Calculated properties

With r2SCAN+D3(BJ), we obtain for Bi2Te3 (R3m) a cell volume V (hexagonal axes) of 530.4 Å³, a number of formula units Z of 3 and a volume per atom of 35.36 Å³.

Calculations on tetragonal Ni₃Ru₃Sc₂C₂ (P4̄m2) with PET-OMat-S (machine-learned potential) yield a cell volume V (Z = 1) of 125.6 Å³.